r²SCAN run on Co5 Ga6 (space group No. 71), under uniaxial strain of -1% in the [100] direction finished: largest Ga–ligand distance in the first coordination shell = 3.010 angstrom, mean strain normal to the load axis = 0.269 %